With r²SCAN+U, we obtain for Fe5NiO8 (C2/m, no. 12) a cell volume of 296.2 Å³ and a number of formula units Z of 2.

Calculations on InSe3 (P1) with PET-OMat-S+D3(BJ) (machine-learned potential) yield a cell volume of 225.2 Å³, a number of atoms in the cell of 8 and a volume per atom of 28.15 Å³.

With MACE-MPA-0 (machine-learned potential), we obtain for Mo2TaTi2 (R-3m, no. 166) a cell volume (hexagonal axes, Z = 3) of 246.3 Å³.

Calculations on CaAg2Sn2 (Fmmm) with PET-OMat-S (machine-learned potential) yield a cell volume of 505.8 Å³, a number of formula units Z of 4 and a volume per atom of 25.29 Å³.

Calculations on FeGeTi (P-62m, no. 189) with r²SCAN yield a cell volume (9 atoms) of 126.7 Å³.

With GGA-PBEsol, we obtain for AgCu3 (Cmmm, no. 65) a cell volume (8 atoms) of 102.2 Å³ and a volume per atom of 12.77 Å³.

Calculations on AgLiO (P6_3/mmc, no. 194) with MACE-MPA-0 (machine-learned potential) yield a cell volume of 70.15 Å³ and a number of atoms in the cell of 6.

Calculations on AgO6SbTe (P312, no. 149) with r²SCAN yield a cell volume of 124.1 Å³ and a number of formula units Z of 1.

Calculations on C6CrGa5Ta12 (P-62m, no. 189) with GGA-PBEsol yield a cell volume of 333.6 Å³ and a number of formula units Z of 1.

Calculations on LiSrAuSbAs (P4/nmm) with GGA-PBE yield a cell volume (Z = 2) of 238.7 Å³.

Calculations on Hf3O8Si (P-43m, no. 215) with MACE-MPA-0+D3(BJ) (machine-learned potential) yield a cell volume of 125.1 Å³ and a number of formula units Z of 1.

With GGA-PBEsol, we obtain for Co2B (dicobalt boride) (Pnma, no. 62) a cell volume of 101.7 Å³ and a number of atoms in the cell of 12.

Calculations on IrOS (Cmmm, no. 65) with GGA-PBE yield a cell volume of 167.9 Å³, a number of formula units Z of 4 and a volume per atom of 14.00 Å³.

Calculations on alpha-tetraphosphorus pentasulfide with r²SCAN yield a cell volume (18 atoms) of 470.3 Å³.

With r²SCAN, we obtain for Al6PdSc2 (P-3m1, no. 164) a cell volume (9 atoms) of 158.1 Å³.

With MACE-MPA-0 (machine-learned potential), we obtain for pyrochlore Lu2O7V2 a cell volume (88 atoms) of 991.7 Å³ and a volume per atom of 11.27 Å³.